Simulation summary

## SrAlSn3 in I4mm
DFT (r2SCAN) results
nearest neighbours (Al–Sn): 2.71 Å
nearest neighbours (Sr–Al): 3.56 Å

## ZrInSb2 in Amm2, In_Zr⁰, supercell size: 24 atoms, reference: pure elements
DFT (PBEsol) results
formation energy: 2.39 eV

## AlGe in Cm
DFT (r2SCAN) results
formation energy: 0.09 eV/atom

## RbMnNpO6 in P312
r2SCAN+U results
energy above hull: 125 meV/atom
density: 5.23 g/cm³

## SrZnNpO5 in C2/c
r2SCAN+U results
electrons per atom (filled shells, O 2p): 4.8
band centre from the valence band top (filled shells, O 2p): -2.18 eV

## MnIr4 in I4/m, (110) surface, 12.7 Å film
hybrid DFT (HSE06) results
remark: not the ground state
density of states within about 0.2 eV of the Fermi level: 0.497 states/eV per atom
spin polarisation near the Fermi level: 2.42 %
largest spin moment on one atom: 4.108 μB

## α-Ge3N4
DFT (r2SCAN) results
energy above hull: 0.0 meV/atom
cohesive energy: 4.56 eV/atom
density: 5.24 g/cm³
measured: density = 5.25 g/cm³ (α)

## MgSb4Se7 in C2/m, p-type carriers
HSE06+SOC results
Seebeck coefficient at 900 K (doping 1e+19 per cm³): 440 μV/K
Seebeck coefficient at 900 K (doping 1e+20 per cm³): 301 μV/K
Seebeck coefficient at 900 K (doping 1e+21 per cm³): 115 μV/K

## orthorhombic CaHfO3 in Pnma, electrons
HSE06+SOC results
Seebeck coefficient at 600 K (doping 1e+18 per cm³): -613 μV/K
Seebeck coefficient at 600 K (doping 1e+19 per cm³): -417 μV/K
Seebeck coefficient at 600 K (doping 1e+20 per cm³): -236 μV/K
Seebeck coefficient at 600 K (doping 1e+21 per cm³): -113 μV/K

## MnVSe3F in R-3m
r2SCAN+rVV10 results
remark: the magnetic order is undecided
net magnetic moment: 0.85 μB/atom

## Y2Sc6Zr in P-62m
DFT (r2SCAN) results
volume: 26.3 Å³/atom

## Rb2Pt(CO3)2 in C2/m
DFT (r2SCAN) results
volume: 15.7 Å³/atom

## TiRuAs in Pnma
DFT (r2SCAN) results
field gradient Vzz (Ti): -2.60 ×10²¹ V/m²
field gradient's asymmetry (Ti): 0.32
quadrupole coupling size (Ti): 15.5 MHz
highest NQR line (Ti): 3.29 MHz
field gradient Vzz (Ru): 3.14 ×10²¹ V/m²
field gradient's asymmetry (Ru): 0.25

## ethylene glycol (C2H6O2), V_H, Wyck. 4a, frac. coords. 0.12 0.12 0.32
hybrid DFT (HSE06) results
transition level above valence band (+1/0): 3.49 eV
transition level below conduction band (+1/0): 3.94 eV
transition level above valence band (0/-1): 5.60 eV
transition level below conduction band (0/-1): 1.84 eV

## Sc5Cu2Bi in P4/mmm
DFT (r2SCAN) results
formation energy: -0.32 eV/atom

## Ca2IrPtGe4 in Amm2
DFT (r2SCAN) results
electrons per atom (filled shells, Ge 4p): 3.0
band centre from the Fermi level (filled shells, Ge 4p): -3.44 eV

## SrMnF6 in R-3
r2SCAN+U results
field gradient Vzz (Sr): 0.182 ×10²¹ V/m²
field gradient's asymmetry (Sr): 0.00
quadrupole coupling size (Sr): 1.35 MHz
highest NQR line (Sr): 0.224 MHz
field gradient Vzz (Mn): -0.24 ×10²¹ V/m²
field gradient's asymmetry (Mn): 0.00

## ε-GaSe
r2SCAN+SOC results
undoped Seebeck coefficient with scattering by density of states (900 K): 110 μV/K

## SrCd2Br6·8H2O in P21212
r2SCAN+rVV10 results
mean electron effective mass: 0.41 m_e

## Sc2ZnS in Cmcm
PET-OMat-S (machine-learned potential) results
volume: 18.7 Å³/atom

## AgCu3F6 in C2/m
DFT (r2SCAN) results
theoretical band gap: 0.00 eV

## HfZrMnCo in F-43m
r2SCAN+SOC results
magnetic anisotropy constant: 0.91 MJ/m³
magnetic anisotropy energy: 0.18 meV per magnetic atom

## non-crystalline Al0.5Ca0.5O1.25
r2SCAN with HSE06's shift results
remark: a learned potential made the glass
theoretical Tauc gap: 5.294 eV
refractive index at 633 nm: 1.719

## diamond (001)/V3Sn interface
r2SCAN with HSE06 band edges results
remark: this method failed its lab check
electron barrier: 3.77 eV
hole barrier: 1.53 eV